When TiWCo2 [P4/mmm, tetragonal] is calculated with PET-OMat-S (machine-learned potential), the unit cell volume (Z = 1) is 52.28 Å³ and the volume per atom is 13.07 Å³.

We ran PET-MAD-S 1.6 (machine-learned potential) on AgMg2GaSe2S2 [Pmn21, orthorhombic] and found that its cell volume is 381.8 Å³, its number of atoms in the cell is 16 and its volume per atom is 23.86 Å³.

We ran LDA on AlGa3P4 [P-43m] and found that its conventional cell volume is 158.3 Å³ and its number of formula units Z is 1.

We ran PBEsol on PdRhCo4Pt2 [P2/m, monoclinic] and found that its volume of the unit cell is 102.2 Å³, its number of atoms in the cell is 8 and its volume per atom is 12.78 Å³.

When ScInSeS [R3m] is calculated with r2SCAN, the volume of the unit cell (hexagonal axes, Z = 3) is 293.5 Å³ and the volume per atom is 24.46 Å³.

We ran Stillinger-Weber (force field) on CdZn4Se5 [R3m, rhombohedral] and found that its unit-cell volume (hexagonal axes) is 710.8 Å³ and its number of formula units Z is 3.

We ran r2SCAN on Y3Zn2In9 [Immm, orthorhombic] and found that its conventional cell volume is 670.0 Å³ and its number of atoms in the cell is 28.

When CuAuTe [Cmcm, orthorhombic] is calculated with r²SCAN+rVV10, the unit cell volume (Z = 4) is 265.1 Å³ and the volume per atom is 22.09 Å³.

We ran r2SCAN on ScIr2NiB [P4/mmm] and found that its volume of the unit cell is 66.07 Å³ and its number of formula units Z is 1.

When TiCr2AlC2 [P63/mmc, hexagonal] is calculated with HSEsol (remark: doubtful), the unit cell volume (12 atoms) is 134.6 Å³ and the volume per atom is 11.22 Å³.

When RbMgAgTe2 [I-4m2] is calculated with LDA, the volume of the conventional unit cell is 294.0 Å³ and the number of atoms in the cell is 10.

When Na9Cr5O10 [P-3m1, trigonal] is calculated with r2SCAN, the cell volume V is 307.9 Å³ and the number of atoms in the cell is 24.

We ran GAM on PbSiO3 [Pm-3m] and found that its cell volume is 53.44 Å³ and its number of formula units Z is 1.

We ran vdW-DF-cx on D03 Mg3La and found that its unit-cell volume (16 atoms) is 417.0 Å³.

We ran r²SCAN+rVV10 on Na3PO2S2 [Cm, monoclinic] and found that its conventional cell volume (Z = 2) is 291.5 Å³.

When alpha-NiS [P63/mmc, hexagonal] is calculated with PET-OMat-S (machine-learned potential), the unit cell volume (4 atoms) is 53.32 Å³ and the volume per atom is 13.33 Å³.

When CoAuSn4 [P4/mmm, tetragonal] is calculated with BLYP, the conventional cell volume (Z = 1) is 149.9 Å³.

When Nb2W3 [Fmmm, orthorhombic] is calculated with AM05, the unit-cell volume (Z = 4) is 326.2 Å³.

We ran PBE on Ni3Pd3Sn2 [Pmm2, orthorhombic] and found that its cell volume V (Z = 1) is 118.8 Å³.

When KTaN2 [I-42d] is calculated with r2SCAN, the volume of the conventional unit cell (16 atoms) is 293.6 Å³.

We ran r²SCAN+rVV10 on GaN [P63/mmc, hexagonal] and found that its volume of the unit cell is 60.71 Å³ and its number of atoms in the cell is 4.

We ran PET-OMat-S (machine-learned potential) on TaAuCu [P4/nmm, tetragonal] and found that its cell volume V is 96.44 Å³ and its number of atoms in the cell is 6.

When Hg5SeTe4 [I-4, tetragonal] is calculated with Stillinger-Weber (force field), the volume of the unit cell is 650.3 Å³ and the number of formula units Z is 2.

We ran PET-OMat-S (machine-learned potential) on Ge3C [P-4m2, tetragonal] and found that its volume of the conventional unit cell (4 atoms) is 69.70 Å³.

We ran MACE-MPA-0 (machine-learned potential) on ordered PbZr0.5Ti0.5O3 [Pm, monoclinic] (remark: doubtful: it relaxed to a cell whose proportions differ from the given one's by over 8%) and found that its unit cell volume (10 atoms) is 179.2 Å³.

We ran PET-MAD-S 1.6 (machine-learned potential) on NbC [P63mc, hexagonal] and found that its unit cell volume is 225.7 Å³ and its number of atoms in the cell is 16.

We ran r²SCAN+rVV10 on alpha-BaZr(PO4)2 and found that its unit-cell volume is 353.0 Å³ and its number of formula units Z is 2.

When ordered W0.5Mo0.5Pt [Pmm2, orthorhombic] is calculated with PBEsol, the volume of the unit cell is 59.86 Å³ and the number of atoms in the cell is 4.

We ran PBEsol on TiAu2 [I4/mmm, tetragonal] and found that its unit cell volume (6 atoms) is 98.66 Å³.

When HfAg [P4/nmm, tetragonal] is calculated with r2SCAN, the unit cell volume is 77.24 Å³, the number of formula units Z is 2 and the volume per atom is 19.31 Å³.

We ran r²SCAN+SOC on V2PdCu [P4/mmm, tetragonal] and found that its volume of the conventional unit cell (Z = 1) is 52.35 Å³.

We ran rev-vdW-DF2 on GeSb2Se4 [R3m, rhombohedral] and found that its cell volume V (hexagonal axes) is 545.4 Å³ and its number of atoms in the cell is 21.